Calculated properties

| compound | space group | system | method | remark | result | observed |
|---|---|---|---|---|---|---|
| C14H13AgN2O10 | P-1 | - | r²SCAN+rVV10 | - | number of 4d electrons per silver atom in filled states 9.9; barycentre of the filled part of the Ag 4d band referenced to the valence band edge Ev -1.33 eV; number of 2p electrons per carbon atom in filled states 2.3; barycentre of the filled part of the C 2p band referenced to the valence band edge Ev -5.55 eV; number of 2p electrons per oxygen atom in filled states 4.7; barycentre of the filled part of the O 2p band referenced to the valence band edge Ev -4.39 eV | - |
| orthorhombic Ca3Ge5 | Cmcm | - | r2SCAN meta-GGA | - | wavelength of the dip in reflectivity 660 nm; R at the reflectance dip 48 % | - |
| BeCdSi2As4 | I-4 | -0.75% uniaxial strain along [001] | WC | - | volume 21.2 Å^3/atom | - |
| orthorhombic CaPdP | Pmc2_1 | - | r2SCAN meta-GGA | - | average net Bader charge per Ca atom 1.44 e; average net Bader charge per Pd atom -0.53 e; average net Bader charge per P atom -0.91 e | - |
| orthorhombic Rb2AgNbS4 | Fddd | n-type carriers | HSE06 + spin-orbit coupling | - | Seebeck coefficient α for a doping density of 1e+18/cm³ at 600 K -760 μV K⁻¹; Seebeck coefficient α for a doping density of 1e+19/cm³ at 600 K -561 μV K⁻¹; Seebeck coefficient α for a doping density of 1e+20/cm³ at 600 K -363 μV K⁻¹; Seebeck coefficient α for a doping density of 1e+21/cm³ at 600 K -162 μV K⁻¹ | - |
| YNiZn | P-62m | (21-31) surface, no spin | r2SCAN meta-GGA | - | γ_surf 1.38 J/m^2 | - |
| Ge/Si on Si0.75Ge0.25(110) | - | - | HSE06 + spin-orbit coupling | - | CBM of Si relative to Ge -0.338 eV; VBM of Ge relative to Si 0.958 eV; calculated energy gap of Ge 0.432 eV; calculated energy gap of Si 1.05 eV | the interface of Si with Ge: conduction band offset = 0.15 eV (Si's edge is the higher, 298 K, n-n heterojunction, Ge grown on cleaved Si, current-voltage), valence band offset = 0.74 eV (in size, Ge grown on Si, not strain-free) |
| orthorhombic Si2(CN2)N2 | Aea2 | titanium in an interstitial position (Ti_{i}) | DD-RSH-CAM | - | ZPL position for hole capture by a center of charge +1 3.73 eV; relaxation energy for hole capture in charge state +1 2.19 eV; average phonon energy for hole capture in charge state +1 76 meV; lower bound on the HR factor for hole capture at charge +1 28.9; classical energy barrier for hole capture by multiphonon emission at charge +1 0.27 eV; emission maximum assuming radiative hole capture by a center of charge +1 1.54 eV | - |
| tetragonal AgScCr2O8 | I-4m2 | holes in the valence band | HSE06 + spin-orbit coupling | - | maximum S²σ/τ at 300 K 5.3 ×10¹⁰ W/(m K² s); maximum S²σ/τ at 600 K 9.2 ×10¹⁰ W/(m K² s); maximum S²σ/τ at 900 K 9.2 ×10¹⁰ W/(m K² s) | - |
| rhombohedral RbNa6Zn8InF24 | R3 | - | HSE06 hybrid DFT | - | calculated VBM–CBM gap 4.35 eV | - |
| monoclinic LiCuMn2O6 | Cm | - | r²SCAN+U shifted to the HSE06 gap | - | calculated onset–gap separation (E_onset − E_gap) 0.07 eV; theoretical maximum power conversion efficiency of a 0.5 μm thick solar cell from direct absorption 19.3 % | - |
| tetragonal Ti2PdPtZn2In2 | P-4m2 | - | DFT (PBEsol) | - | frequency of the lowest Γ-point optical mode (negative values denote imaginary frequencies) -36.39 cm-1 | - |
| wurtzite-stannite Cu2HgSiS4 | - | mercury vacancy defect (Vac_{Hg}), defect formation energy minimized over growth conditions | r²SCAN with HSE06 band edges | further charges may be stable | formation energy (charge -2, Fermi level at VBM) 2.46 eV | - |
| CsLiAuBi | Ama2 | - | DFT (PBEsol) | - | formation enthalpy -0.36 eV/atom | - |
| tetragonal YMg4Pt5 | P4/mmm | - | r2SCAN meta-GGA | - | ε″ (interband, 0.5 eV) 63; ε″ (interband, 0.75 eV) 42; ε″ (interband, 1 eV) 29; ε″ (interband, 1.25 eV) 25; ε″ (interband, 1.5 eV) 20; ε″ (interband, 2 eV) 13 | - |
| rhombohedral Y3C | R-3c | in the unit cell of Y3O | DFT (PBEsol) | - | N(E) within ~0.2 eV of EF 1.288 states/eV per atom | - |